{"formula": "Mo3Ti2Ta", "sg": "P4/mmm", "xc": "PET-MAD-S 1.6 (machine-learned potential)", "unit cell volume [Å³]": 97.44, "number of formula units Z": 1, "volume per atom [Å³]": 16.24}
{"formula": "PoAlGaO4", "sg": "I-4m2", "xc": "r²SCAN+D4", "cell volume V (Z = 2) [Å³]": 263.2}
{"formula": "Ta2LiNaO6", "sg": "R3", "xc": "GGA-PBE", "unit-cell volume (hexagonal axes) [Å³]": 347.2, "number of atoms in the cell": 30}
{"formula": "AlKTe2", "sg": "I4/mcm", "xc": "r2SCAN meta-GGA", "conventional cell volume [Å³]": 524.2, "number of atoms in the cell": 16}
{"formula": "ZrBaCs2S4", "sg": "P-3m1", "xc": "PET-OMat-S (machine-learned potential)", "cell volume [Å³]": 252.6, "number of formula units Z": 1}
{"formula": "KScHf2O6", "sg": "P4/mmm", "xc": "PET-OMat-S (machine-learned potential)", "unit-cell volume [Å³]": 134.5, "number of atoms in the cell": 10}
{"formula": "scheelite zirconium germanate", "xc": "GGA-PBE", "conventional cell volume (24 atoms) [Å³]": 257.7}
{"formula": "Sn4AuCr", "sg": "P4/mcc", "xc": "r2SCAN meta-GGA", "cell volume (12 atoms) [Å³]": 271.2, "volume per atom [Å³]": 22.60}
{"formula": "Au7Al3", "sg": "C2/m", "xc": "PET-OMat-S (machine-learned potential)", "volume of the conventional unit cell (20 atoms) [Å³]": 350.7, "volume per atom [Å³]": 17.54}
{"formula": "NiPtGe", "sg": "P-62m", "xc": "r2SCAN meta-GGA", "volume of the unit cell (9 atoms) [Å³]": 121.8}
{"formula": "SrY2Ga6", "sg": "P6/mmm", "xc": "r2SCAN meta-GGA", "unit cell volume [Å³]": 199.9, "number of formula units Z": 1, "volume per atom [Å³]": 22.21}
{"formula": "IrNaRb2F6", "sg": "Fm-3m", "xc": "ωB97X", "conventional cell volume [Å³]": 630.2, "number of atoms in the cell": 40}
{"formula": "BaAgOH", "sg": "P4/nmm", "xc": "GGA-PBEsol", "volume of the conventional unit cell (Z = 2) [Å³]": 123.8}
{"formula": "WCoNi2", "sg": "I4/mmm", "xc": "PET-OMat-S (machine-learned potential)", "unit cell volume [Å³]": 94.30, "number of formula units Z": 2}
{"formula": "ReNaN2", "sg": "P-6m2", "xc": "r²SCANh", "unit cell volume (Z = 1) [Å³]": 41.56}
{"formula": "RhVB3", "sg": "Cmcm", "xc": "r2SCAN meta-GGA", "volume of the conventional unit cell [Å³]": 172.0, "number of formula units Z": 4}
{"formula": "GeSiO4", "sg": "I-4", "xc": "HSE06 hybrid DFT", "unit cell volume (12 atoms) [Å³]": 189.1}
{"formula": "Hg3S2Te", "sg": "P3m1", "xc": "DFT-LDA", "unit cell volume [Å³]": 164.4, "number of atoms in the cell": 6, "volume per atom [Å³]": 27.39}
{"formula": "CdHg4Se2Te3", "sg": "R3m", "xc": "GGA-PBEsol", "unit cell volume (hexagonal axes) [Å³]": 963.4, "number of formula units Z": 3}
{"formula": "A15 AlMo3", "sg": "Pm-3n", "xc": "vdW-DF2", "unit cell volume (Z = 2) [Å³]": 129.4}
{"formula": "Al3CoRhIr", "sg": "P4mm", "xc": "r2SCAN meta-GGA", "unit cell volume [Å³]": 76.17, "number of atoms in the cell": 6}
{"formula": "Al3ScN4", "sg": "P-43m", "xc": "LAK", "unit cell volume (8 atoms) [Å³]": 92.33}
{"formula": "Ga5AlAs6", "sg": "P31m", "xc": "GGA-PBEsol", "unit cell volume [Å³]": 276.0, "number of formula units Z": 1}
{"formula": "AlSc4YN6", "sg": "P-3m1", "xc": "GGA-PBEsol", "cell volume V (Z = 1) [Å³]": 134.6}